Within PET-OMat-S (machine-learned potential), tetragonal Al2Ni2PtRu in P4mm, tetragonal is found to have a unit-cell volume of 77.58 Å³, a number of formula units Z of 1 and a volume per atom of 12.93 Å³. Within PBE+U, Sr4Co6SeO16 in Fmm2 is found to have a unit cell volume (108 atoms) of 1853 Å³. Within optB88-vdW, rhombohedral Hf2PSe2 in R-3m, rhombohedral is found to have a unit-cell volume (hexagonal axes) of 335.5 Å³ and a number of atoms in the cell of 15. Within r²SCAN, tetragonal SnPd5Si in P4/mmm, tetragonal is found to have a unit cell volume (7 atoms) of 109.5 Å³. tetragonal BaTe3 in P-42_1m, tetragonal was studied in r²SCAN, where its unit-cell volume equals 289.7 Å³ and its number of formula units Z equals 2. Within r²SCAN, tetragonal Pt2MgO4 in P4_2/mmc, tetragonal is found to have a cell volume V of 172.9 Å³ and a number of formula units Z of 2. Within HSE06, tetragonal AlAg8 in I4/mmm, tetragonal is found to have a cell volume (18 atoms) of 313.1 Å³ and a volume per atom of 17.40 Å³. monoclinic RhBO3 in P2_1/m, monoclinic was studied in r²SCAN, where its cell volume V equals 97.40 Å³ and its number of formula units Z equals 2. Within r²SCAN, tetragonal Hf2AlKO6 in P4/mmm, tetragonal is found to have a unit-cell volume of 130.7 Å³, a number of atoms in the cell of 10 and a volume per atom of 13.07 Å³. Within r²SCAN, 4H-Ag is found to have a conventional cell volume of 69.24 Å³, a number of atoms in the cell of 4 and a volume per atom of 17.31 Å³. Within PBE, YNbSi2 in Pmc21 is found to have a conventional cell volume of 145.1 Å³ and a number of formula units Z of 2. WNi4 in I4/m was studied in PBE, where its cell volume V (10 atoms) equals 117.3 Å³. trigonal Tl3Ni2 in P-3m1, trigonal was studied in r²SCAN, where its cell volume V equals 97.55 Å³, its number of atoms in the cell equals 5 and its volume per atom equals 19.51 Å³. Within r²SCAN, stannite Cu2ZnSiTe4 in I-42m is found to have a conventional cell volume of 425.3 Å³ and a number of atoms in the cell of 16. ZnGeCSe in I212121 was studied in WC, where its unit cell volume (16 atoms) equals 269.9 Å³. Within r²SCAN, orthorhombic Al2LaCa in Ama2, orthorhombic is found to have a unit cell volume of 418.9 Å³ and a number of atoms in the cell of 16. Within PBE, trigonal ordered Sn0.2Si0.8C in P3m1, trigonal is found to have a cell volume V (10 atoms) of 116.4 Å³. monoclinic NbTaO5 in Pm, monoclinic was studied in PBEsol, where its conventional cell volume equals 96.27 Å³ and its number of atoms in the cell equals 7. NaIO2Cl2 in Cmcm was studied in vdW-DF2, where its unit cell volume (24 atoms) equals 527.7 Å³. Within WC, rhombohedral Bi in R-3m is found to have a cell volume (hexagonal axes) of 209.8 Å³, a number of atoms in the cell of 6 and a volume per atom of 34.97 Å³. orthorhombic Al2NiSc in Cmcm, orthorhombic was studied in SevenNet-l3i5 (machine-learned potential), where its unit cell volume (Z = 4) equals 254.7 Å³. Within r²SCAN+rVV10, monoclinic Th4SiPTe2 in P2/m, monoclinic is found to have a volume of the conventional unit cell (8 atoms) of 231.0 Å³. Within optB88-vdW, orthorhombic ZnCs2Si in Cmcm, orthorhombic is found to have a cell volume of 608.6 Å³ and a number of formula units Z of 4. Within AM05, orthorhombic NiRu in Pmmn, orthorhombic is found to have a unit cell volume (4 atoms) of 47.55 Å³. Sr2CrNbO6 in Fm-3m was studied in HSE06, where its unit cell volume equals 487.2 Å³ and its number of formula units Z equals 4. Within PET-OMAD-S (machine-learned potential), Na2AlH5 in P4/mmm is found to have a unit cell volume of 96.52 Å³ and a number of formula units Z of 1. hexagonal Ni2YSi in P6_3/mmc, hexagonal was studied in r²SCAN, where its cell volume V equals 126.0 Å³, its number of atoms in the cell equals 8 and its volume per atom equals 15.75 Å³. Within MACE-MPA-0 (machine-learned potential), hexagonal IrTiSi in P-62m, hexagonal is found to have a cell volume of 130.9 Å³ and a number of atoms in the cell of 9. orthorhombic Ru2CaBaO6 in Pmn2_1, orthorhombic was studied in PBEsol, where its unit cell volume (20 atoms) equals 238.5 Å³ and its volume per atom equals 11.93 Å³. Within EAM (force field), tetragonal Fe in I4/mmm, tetragonal (remark: doubtful) is found to have a unit cell volume of 23.89 Å³ and a number of atoms in the cell of 2. Within AM05, rhombohedral GeSe in R3m, rhombohedral is found to have a unit cell volume (hexagonal axes, Z = 3) of 132.3 Å³ and a volume per atom of 22.05 Å³. cubic AlPtFeMn in F-43m, cubic was studied in PBEsol, where its unit cell volume (16 atoms) equals 203.0 Å³.